DFT results

formula; space group; case; method; remark; result; lab value
Hg2Zn2Se3Te; Pm; on the lattice of Cd2Zn2Se3Te; PET-OMAD-S (machine-learned potential); without LO-TO splitting; ω_max(Γ) 210 1/cm; -
rutile MgF2; -; -; r2SCAN; -; compression modulus 105 GPa; bulk modulus = 101 GPa (TiO2 type)
LiGaGeO4; R3; interstitial H; the study of a defect in HSE06 (with r²SCAN's lattice and size correction); -; E_f(H_i⁺, EF = E_VBM) from HSE06 referenced to H2(g) -2.48 eV; -
orthorhombic Ca1 N1 O2 Ta1; Pmc21; -; r2SCAN; -; "upper limit of the phonon spectrum 1009 1/cm; highest zone-center longitudinal optical phonon frequency 1009 1/cm; average phonon wavenumber 344 1/cm; Debye characteristic temperature from the first moment of the phonon spectrum 661 K; largest phonon band gap 0 1/cm; phonon zero-point energy EZP 64.0 meV/atom"; -
triclinic Fe2 Nb1 O24 P6 Ti3; P1; -; r²SCAN+U; -; "dNN(P–O) 1.50 angstrom; dNN(Ti–O) 1.88 angstrom; dNN(Nb–O) 1.97 angstrom; dNN(Fe–O) 2.15 angstrom"; -
rhombohedral C1 Ga1 Ge1 N1; R3m; -; HISS; -; "calculated Eg (HISS) 3.47 eV; calculated excess of the smallest direct bandgap over the fundamental bandgap at the HISS level 0.29 eV"; -
tetragonal Ba1 Bi2 O1 Sc2; P4/mmm; -; r²SCAN+rVV10; -; net magnetic moment μ 0.0 Bohr magnetons per atom; -
tetragonal Fe1 Nb2 Pt1 Sn2; I-42d; for T = 300 K; r2SCAN; -; "phonon frequency at which cumulative κ_lat reaches 50% of the total 55 1/cm; phonon frequency at which cumulative κ_lat reaches 90% of the total 159 1/cm"; -